Simulation summary

We ran PET-MAD-S 1.6 (machine-learned potential) on Ca4Ag2InGa (space group R-3m) and found that its c44 is 17.55 GPa, its Poisson's ratio (Voigt–Reuss–Hill average) is 0.311, its polycrystalline P-wave velocity is 3.987 km/s, its shear sound speed (polycrystalline) is 2.087 km/s and its Debye temperature from elastic wave velocities is 235.5 K. When LuCrRh6 (space group P4/mmm) is calculated with MACE-MPA-0 (machine-learned potential), the c44 is 99.05 GPa, the Poisson's ratio (Voigt–Reuss–Hill average) is 0.302, the polycrystalline P-wave velocity is 5.255 km/s, the shear sound speed (polycrystalline) is 2.800 km/s and the Debye temperature from elastic wave velocities is 378.7 K. We ran PET-MAD-S 1.6 (machine-learned potential) on Y2Sn (space group P4/nmm) and found that its c44 is 31.04 GPa, its Poisson's ratio (Voigt–Reuss–Hill average) is 0.246, its polycrystalline P-wave velocity is 4.275 km/s, its shear sound speed (polycrystalline) is 2.482 km/s and its Debye temperature from elastic wave velocities is 265.9 K. We ran MACE-MPA-0 (machine-learned potential) on ZrAuAl (space group P-6m2) and found that its c44 is 60.40 GPa, its Poisson's ratio (Voigt–Reuss–Hill average) is 0.289, its polycrystalline P-wave velocity is 4.597 km/s, its shear sound speed (polycrystalline) is 2.502 km/s and its Debye temperature from elastic wave velocities is 313.4 K. We ran PET-OMAD-S (machine-learned potential) on BeAg2Br4 (space group I-42m) and found that its c44 is 7.06 GPa, its maximum phonon frequency at Γ (simulation cell) is 478.9 cm⁻¹, its Poisson's ratio (Voigt–Reuss–Hill average) is 0.383, its polycrystalline P-wave velocity is 2.220 km/s, its shear sound speed (polycrystalline) is 0.967 km/s and its Debye temperature from elastic wave velocities is 106.8 K. We ran PET-OMat-S (machine-learned potential) on TaCuZn2 (space group P4mm) and found that its c44 is 90.23 GPa, its Poisson's ratio (Voigt–Reuss–Hill average) is 0.296, its polycrystalline P-wave velocity is 4.299 km/s, its shear sound speed (polycrystalline) is 2.315 km/s and its Debye temperature from elastic wave velocities is 314.0 K. When HgZnTe2 (space group P63mc) is calculated with DFT-LDA, the c44 is 16.40 GPa, the Poisson's ratio (Voigt–Reuss–Hill average) is 0.332, the polycrystalline P-wave velocity is 3.241 km/s, the shear sound speed (polycrystalline) is 1.624 km/s and the Debye temperature from elastic wave velocities is 173.6 K. We ran MACE-MPA-0 (machine-learned potential) on BeZnPb2As4 (space group I-42m) and found that its c44 is 24.49 GPa, its Poisson's ratio (Voigt–Reuss–Hill average) is 0.350, its polycrystalline P-wave velocity is 3.638 km/s, its shear sound speed (polycrystalline) is 1.745 km/s and its Debye temperature from elastic wave velocities is 198.6 K. We ran DFT (PBEsol) on NiMoF6 (space group R-3) and found that its c44 is 42.76 GPa, its maximum local spin moment is 1.515 μB, its Poisson's ratio (Voigt–Reuss–Hill average) is 0.171, its polycrystalline P-wave velocity is 3.919 km/s, its shear sound speed (polycrystalline) is 2.468 km/s and its Debye temperature from elastic wave velocities is 346.8 K. We ran EAM (force field) on Ta3W2Mo (space group P3m1) and found that its c44 is 93.39 GPa, its Poisson's ratio (Voigt–Reuss–Hill average) is 0.316, its polycrystalline P-wave velocity is 4.729 km/s, its shear sound speed (polycrystalline) is 2.453 km/s and its Debye temperature from elastic wave velocities is 319.4 K.